Computed values

Calculations on marcasite-type OsP2 (Pnnm) with DFT (PBEsol) yield a volume of the conventional unit cell of 87.30 Å³, a number of formula units Z of 2 and a volume per atom of 14.55 Å³.

With HSE12s, we obtain for the Hf-Fe-Pt compound Hf₄Fe₃Pt (P4/mmm) a volume of the conventional unit cell of 130.0 Å³ and a number of formula units Z of 1.

With SCAN+rVV10, we obtain for Al₂B₄SbPAs₄ (Cm) a volume of the conventional unit cell (Z = 2) of 401.6 Å³.

With r2SCAN meta-GGA, we obtain for Ti2BeB3 (Imm2) a volume of the conventional unit cell of 108.7 Å³ and a number of atoms in the cell of 12.

With revPBE+D3, we obtain for tetragonal magnesium dihydride a volume of the conventional unit cell (Z = 2) of 57.60 Å³ and a volume per atom of 9.600 Å³.

Calculations on magnesium cadmium zinc telluride (Mg₂Cd₂ZnTe₅) (Imm2) with PET-MAD-S 1.6 (machine-learned potential) yield a volume of the conventional unit cell of 663.1 Å³ and a number of formula units Z of 2.

Calculations on Hg₂STe (P-4m2) with Stillinger-Weber (force field) yield a volume of the conventional unit cell of 116.3 Å³ and a number of formula units Z of 1.

With r2SCAN meta-GGA, we obtain for Y2ScN3 (Pnma) a volume of the conventional unit cell (Z = 4) of 329.8 Å³ and a volume per atom of 13.74 Å³.

Calculations on LaTi5Al4 (P4/mmm) with DFT (PBEsol) yield a volume of the conventional unit cell (10 atoms) of 174.7 Å³.

With revPBE+D3(BJ), we obtain for In₂Al₃P₂As₃ (Imm2) a volume of the conventional unit cell of 467.4 Å³ and a number of atoms in the cell of 20.

Calculations on Al₂BP₃ (P3m1) with BLYP yield a volume of the conventional unit cell of 113.5 Å³ and a number of atoms in the cell of 6.

With DFT-LDA, we obtain for BaZnSeS (P2/m) a volume of the conventional unit cell (8 atoms) of 248.4 Å³.

Calculations on ZrSiC2 (P63mc) with r2SCAN+rVV10 yield a volume of the conventional unit cell of 106.1 Å³ and a number of atoms in the cell of 8.

Calculations on Mg₃Co₃(AsO₄)₄ (P2₁/c) with r2SCAN+U yield a volume of the conventional unit cell (52 atoms) of 631.3 Å³.

Calculations on Mg₂Hf₂As₃P (Pm) with PET-OMat-S (machine-learned potential) yield a volume of the conventional unit cell of 162.7 Å³ and a number of formula units Z of 1.

Calculations on HoLuPt (P-62m) with DFT (PBE) yield a volume of the conventional unit cell of 217.2 Å³ and a number of formula units Z of 3.

Calculations on Cd₂Hg₂SeTe₃ (P3m1) with HSE03 yield a volume of the conventional unit cell of 271.9 Å³ and a number of atoms in the cell of 8.

Calculations on the Co-Ni compound Co₅Ni₇ (C2/m) with DFT (PBEsol) yield a volume of the conventional unit cell of 249.4 Å³ and a number of formula units Z of 2.

With PBE+D3(BJ), we obtain for In₃Ga₃Se₂Te₄ (Cm) a volume of the conventional unit cell of 743.9 Å³, a number of formula units Z of 2 and a volume per atom of 30.99 Å³.

With MS1, we obtain for zinc fluorotitanate (Fm-3m) a volume of the conventional unit cell of 476.8 Å³ and a number of atoms in the cell of 32.

With HSE06 hybrid DFT, we obtain for the Sc-Pt-Ag compound ScPt₆Ag (P4/mmm) a volume of the conventional unit cell (8 atoms) of 124.9 Å³.

Calculations on the Os-Ir compound OsIr (P-3m1) with r2SCAN meta-GGA yield a volume of the conventional unit cell of 56.56 Å³, a number of formula units Z of 2 and a volume per atom of 14.14 Å³.

Calculations on MgCuS2 (P3m1) with PET-MAD-S 1.6 (machine-learned potential) yield a volume of the conventional unit cell of 80.15 Å³ and a number of atoms in the cell of 4.

With r2SCAN meta-GGA, we obtain for niobium palladium sulfide (NbPdS₂) (P6₃/mmc) a volume of the conventional unit cell (Z = 2) of 143.8 Å³.